Calculated properties

r²SCAN+rVV10 gives orthorhombic BaCrO$_2$F in Cmcm, No. 63 a unit-cell volume of 274.8 Å³, a number of atoms in the cell of 20 and a volume per atom of 13.74 Å³.

PET-OMat-S (machine-learned potential) gives orthorhombic Hf$_5$ZrCoIn$_2$ in Amm2, No. 38 a unit-cell volume of 378.2 Å³ and a number of atoms in the cell of 18.

PET-OMat-S (machine-learned potential) gives tetragonal Sr$_4$H$_4$Br$_3$Cl in I4mm, No. 107 a unit-cell volume of 524.4 Å³, a number of formula units Z of 2 and a volume per atom of 21.85 Å³.

r²SCANh predicts that chalcopyrite BeSiN2 in I-42d has a unit-cell volume of 132.3 Å³ and a number of formula units Z of 4.

r²SCAN predicts that Pr2Ti2O5S2 in I4/mmm has a unit-cell volume of 350.0 Å³ and a number of formula units Z of 2.

r²SCAN predicts that monoclinic VSb$_4$ in C2/c, No. 15 (remark: doubtful: it relaxed to a cell whose proportions differ from the given one's by over 8%) has a unit-cell volume (Z = 4) of 577.8 Å³.

LDA gives tetragonal TaSiSb in P4/nmm, No. 129 a unit-cell volume (Z = 2) of 106.0 Å³ and a volume per atom of 17.66 Å³.

r²SCAN+U gives monoclinic Ba$_3$Sn$_2$VO$_9$ in C2/m, No. 12 a unit-cell volume (Z = 2) of 405.9 Å³.

GGA-PBE predicts that A15 Mo$_3$Os in Pm-3n, No. 223 has a unit-cell volume (8 atoms) of 124.3 Å³ and a volume per atom of 15.54 Å³.

PET-OMAD-S (machine-learned potential) gives tetragonal SnF$_2$ in P4/nmm, No. 129 a unit-cell volume of 87.52 Å³ and a number of atoms in the cell of 6.

r²SCAN predicts that monoclinic Na$_2$(NO$_3$)I in P2/c, No. 13 has a unit-cell volume of 260.7 Å³, a number of atoms in the cell of 14 and a volume per atom of 18.62 Å³.

LDA predicts that orthorhombic Mg$_2$MnSe$_3$ in Imm2, No. 44 has a unit-cell volume of 295.2 Å³ and a number of formula units Z of 2.

PET-OMAD-S (machine-learned potential) gives WZ InAs a unit-cell volume of 113.1 Å³ and a number of atoms in the cell of 4.

SOGGA11 predicts that cubic Fr$_2$ScInI$_6$ in Fm-3m, No. 225 has a unit-cell volume (40 atoms) of 2505 Å³.

r²SCAN+rVV10 gives orthorhombic Bi$_2$TeSe$_2$ in Pnma, No. 62 a unit-cell volume of 631.4 Å³ and a number of atoms in the cell of 20.

r²SCAN predicts that tetragonal Fe$_2$NiZnC in P4/mmm, No. 123 has a unit-cell volume (5 atoms) of 54.42 Å³.